## monoclinic HfO2, diffusion of interstitial Zr, net charge +4
r²SCAN results
remark: this method missed its lab check
diffusion barrier along [1 0 0]: 2.37 eV

## zinc-blende GaAs [#216], diffusion of interstitial Al, triply positive
HSE06 results
three-dimensional migration energy: 0.95 eV

## hcp Ru [#194], diffusion of the Mo_Ru-V_Ru complex
r²SCAN results
three-dimensional migration energy: 2.37 eV
maximum saddle-point energy of jumps in which the solute moves: 1.58 eV
diffusivity activation energy EA: 5.20 eV
energy of vacancy formation: 2.89 eV
impurity-vacancy binding energy (positive for attraction): 0.05 eV

## wurtzite BeO [#186], diffusion of interstitial P, net charge +5
r²SCAN results
remark: In r2SCAN another form that isn't compact lies up to 0.1 eV below the one that the barrier counts from
2D migration barrier in the (0 0 1) plane: 3.33 eV
upper bound to the energy barrier for migration in three dimensions: 3.78 eV

## β-Si3N4, diffusion of interstitial La, triply positive
HSE06 results
remark: this method missed its lab check
diffusion barrier along [0 0 1]: 0.31 eV